beta-WB (Cmcm) (+1% uniaxial strain along [001]) was studied in optB88-vdW, where its frequency of the lowest Γ-point optical mode (negative values denote imaginary frequencies) equals 143.9 cm⁻¹.
Within DFT-r2SCAN, Cs2Ce(BO3)2 (R-3m) is found to have a modulus of the oxygen nuclear quadrupole coupling e²Qq/h of 3.63 MHz and a highest zero-field quadrupole resonance frequency of the O nuclei of 1.01 MHz.